compound & space group & functional & result \\
\hline
Cr$_3$Al intermetallic & No. 223 & DFT-r2SCAN & Bader partial charge averaged over Cr sites -0.05 e; Bader partial charge averaged over Al sites 0.15 e \\
La2GaN3 & C2/c & DFT-r2SCAN & Bader partial charge averaged over La sites 1.87 e; Bader partial charge averaged over Ga sites 1.48 e; Bader partial charge averaged over N sites -1.74 e \\
ZnNiTiP$_3$O$_{12}$ & No. 161 & r2SCAN+U & Bader partial charge averaged over Zn sites 1.48 e; Bader partial charge averaged over Ni sites 1.58 e; Bader partial charge averaged over Ti sites 2.49 e; Bader partial charge averaged over P sites 3.90 e; Bader partial charge averaged over O sites -1.44 e \\
BiIn2Se4 & Imma & r2SCAN+rVV10 & Bader partial charge averaged over Bi sites 1.17 e; Bader partial charge averaged over In sites 1.06 e; Bader partial charge averaged over Se sites -0.82 e \\
rubidium silver protactinium telluride (RbAgPaTe$_3$) & No. 11 & r2SCAN+rVV10 & Bader partial charge averaged over Rb sites 0.80 e; Bader partial charge averaged over Ag sites 0.07 e; Bader partial charge averaged over Pa sites 1.90 e; Bader partial charge averaged over Te sites -0.92 e \\
ZrHg intermetallic & No. 123 & DFT-r2SCAN & Bader partial charge averaged over Zr sites 1.24 e; Bader partial charge averaged over Hg sites -1.24 e \\
C$_2$H$_8$BrN & No. 15 & r2SCAN+rVV10 & Bader partial charge averaged over C sites 0.25 e; Bader partial charge averaged over H sites 0.17 e; Bader partial charge averaged over N sites -1.12 e; Bader partial charge averaged over Br sites -0.74 e \\
SrBiC$_2$O$_6$ & No. 15 & DFT-r2SCAN & Bader partial charge averaged over Sr sites 1.68 e; Bader partial charge averaged over Bi sites 1.43 e; Bader partial charge averaged over C sites 2.33 e; Bader partial charge averaged over O sites -1.29 e \\
C$_{20}$H$_{34}$N$_4$O$_4$S$_2$ & No. 2 & r2SCAN+rVV10 & Bader partial charge averaged over C sites 0.31 e; Bader partial charge averaged over H sites 0.11 e; Bader partial charge averaged over O sites -1.27 e; Bader partial charge averaged over N sites -1.33 e; Bader partial charge averaged over S sites 0.21 e \\
Ir$_3$Pd intermetallic & No. 139 & DFT-r2SCAN & Bader partial charge averaged over Ir sites -0.02 e; Bader partial charge averaged over Pd sites 0.07 e \\
YFe$_2$CmO$_6$ & No. 26 & r2SCAN+U & Bader partial charge averaged over Y sites 2.25 e; Bader partial charge averaged over Fe sites 1.89 e; average QTAIM charge on Cm 2.11 e; Bader partial charge averaged over O sites -1.36 e \\
MgZr6Bi & Amm2 & DFT-r2SCAN & Bader partial charge averaged over Mg sites 1.38 e; Bader partial charge averaged over Zr sites 0.04 e; Bader partial charge averaged over Bi sites -1.60 e \\
Ca2MoN3 & P-1 & DFT-r2SCAN & Bader partial charge averaged over Ca sites 1.50 e; Bader partial charge averaged over Mo sites 1.77 e; Bader partial charge averaged over N sites -1.59 e \\
SnGeTe$_3$ & No. 162 & r2SCAN+rVV10 & Bader partial charge averaged over Sn sites 0.73 e; Bader partial charge averaged over Ge sites 0.32 e; Bader partial charge averaged over Te sites -0.35 e \\
lanthanum ruthenium antimonide (LaRu$_4$Sb$_{12}$) & No. 204 & DFT-r2SCAN & Bader partial charge averaged over La sites 1.59 e; Bader partial charge averaged over Ru sites -0.54 e; Bader partial charge averaged over Sb sites 0.05 e \\
titanium chromium carbide (Ti$_4$CrC$_5$) & No. 166 & DFT-r2SCAN & Bader partial charge averaged over Ti sites 1.79 e; Bader partial charge averaged over Cr sites 1.40 e; Bader partial charge averaged over C sites -1.71 e \\
palladium aluminum telluride (PdAlTe$_2$) & No. 160 & r2SCAN+rVV10 & Bader partial charge averaged over Pd sites -1.07 e; Bader partial charge averaged over Al sites 1.93 e; Bader partial charge averaged over Te sites -0.43 e \\
Pd$_8$Pt$_2$Sn intermetallic & No. 12 & DFT-r2SCAN & Bader partial charge averaged over Pd sites -0.07 e; Bader partial charge averaged over Pt sites -0.19 e; Bader partial charge averaged over Sn sites 0.95 e \\
scandium zirconium rhodium silicide (Sc$_2$ZrRh$_5$Si$_2$) & No. 127 & DFT-r2SCAN & Bader partial charge averaged over Sc sites 1.68 e; Bader partial charge averaged over Zr sites 1.66 e; Bader partial charge averaged over Rh sites -1.22 e; Bader partial charge averaged over Si sites 0.54 e \\
PdAlPaO6 & P312 & DFT-r2SCAN & Bader partial charge averaged over Pd sites 1.54 e; Bader partial charge averaged over Al sites 2.59 e; Bader partial charge averaged over Pa sites 3.07 e; Bader partial charge averaged over O sites -1.20 e \\
Ti$_6$MoPd intermetallic & No. 139 & DFT-r2SCAN & Bader partial charge averaged over Ti sites 0.53 e; Bader partial charge averaged over Mo sites -1.34 e; Bader partial charge averaged over Pd sites -1.81 e \\
LaMg$_2$GaSn intermetallic & No. 107 & DFT-r2SCAN & Bader partial charge averaged over La sites 1.41 e; Bader partial charge averaged over Mg sites 1.43 e; Bader partial charge averaged over Ga sites -2.18 e; Bader partial charge averaged over Sn sites -2.09 e \\
MgZr$_2$In$_5$ intermetallic & No. 55 & DFT-r2SCAN & Bader partial charge averaged over Mg sites 1.49 e; Bader partial charge averaged over Zr sites 1.02 e; Bader partial charge averaged over In sites -0.71 e \\
SrCa$_2$Cu intermetallic & No. 123 & DFT-r2SCAN & Bader partial charge averaged over Cu sites -1.89 e \\